Simulation summary

| formula | space group | theory | result |
|---|---|---|---|
| MgAuP | P3m1 | r2SCAN | mean Bader basin volume (Mg) 6.3 Å³; mean Bader basin volume (Au) 28.8 Å³; mean Bader basin volume (P) 25.2 Å³ |
| Tb3ScFe8Si4C4 | C2/c | r2SCAN | energy of formation -0.41 eV/atom |